DFT results

Crystal  Symmetry  System  Theory  Remark  Result
orthorhombic Zr4Sn3HfP2  Fmmm  -  DFT-PBEsol  -  lowest optical phonon at the zone centre (negative if imaginary) -156.8 cm⁻¹
tetragonal Rh3TaTi4  P4/mmm  -  DFT-PBEsol  -  lowest optical phonon at the zone centre (negative if imaginary) 67.85 cm⁻¹
orthorhombic BiFe2SbO8  Immm  +2.4% strain along [100], no Poisson relaxation  SevenNet-0 (machine-learned potential)  -  lowest optical phonon at the zone centre (negative if imaginary) 72.41 cm⁻¹
tetragonal ordered Ga0.2Al0.8P  I-4  +1% biaxial strain in (110), no Poisson relaxation  DFT-r2SCAN  -  lowest optical phonon at the zone centre (negative if imaginary) 142.5 cm⁻¹; mean electronic relative permittivity 7.740; long-wavelength refractive index (mean over directions) 2.782
L12 Ni3Pt  Pm-3m  +1.5% biaxial strain in (001), no Poisson relaxation  DFT-PBEsol  -  lowest optical phonon at the zone centre (negative if imaginary) 148.2 cm⁻¹
FePd2Ni  P2/m  -  EAM (force field)  -  lowest optical phonon at the zone centre (negative if imaginary) 76.07 cm⁻¹
trigonal AsNO  P32  -  DFT-r2SCAN  -  lowest optical phonon at the zone centre (negative if imaginary) 139.8 cm⁻¹; mean lattice thermal conductivity at 300 K 11.56 W/(m K); lattice thermal conductivity across the c axis at 300 K 8.758 W/(m K); lattice thermal conductivity along the c axis at 300 K 17.16 W/(m K); mean lattice thermal conductivity at 300 K with a single isotope of each element 11.56 W/(m K)
orthorhombic ordered Ba0.75Sr0.25HfO3  Amm2  +3.6% equibiaxial strain in (001)  DFT-r2SCAN  doubtful  lowest optical phonon at the zone centre (negative if imaginary) -55.00 cm⁻¹; mean electronic relative permittivity 4.256; long-wavelength refractive index (mean over directions) 2.063
tetragonal InCuSn2  P4/mmm  -  PET-OMAD-S (machine-learned potential)  doubtful: it relaxed to a cell whose proportions differ from the given one's by over 8%  lowest optical phonon at the zone centre (negative if imaginary) -53.40 cm⁻¹
SeS  P1  -1.5% biaxial strain in the (010) plane  HSE06+D3  -  lowest optical phonon at the zone centre (negative if imaginary) 49.24 cm⁻¹
tetragonal HfGeO4  I-4m2  -  SevenNet-l3i5+D3(BJ) (machine-learned potential)  -  lowest optical phonon at the zone centre (negative if imaginary) 131.2 cm⁻¹
rhombohedral InSbGeS4  R3m  -  rVV10  -  lowest optical phonon at the zone centre (negative if imaginary) -40.07 cm⁻¹
tetragonal RuZrN  P4/nmm  -  DFT-PBEsol  -  lowest optical phonon at the zone centre (negative if imaginary) 132.7 cm⁻¹
orthorhombic AlB3P2As2  Cmm2  -  DFT-PBEsol  -  lowest optical phonon at the zone centre (negative if imaginary) 143.8 cm⁻¹
cubic Cd3SrO4  Pm-3m  -  DFT (LDA)  -  lowest optical phonon at the zone centre (negative if imaginary) 99.82 cm⁻¹
C49 HfGe2  -  -3% equibiaxial strain in (010)  DFT-r2SCAN  -  lowest optical phonon at the zone centre (negative if imaginary) 80.32 cm⁻¹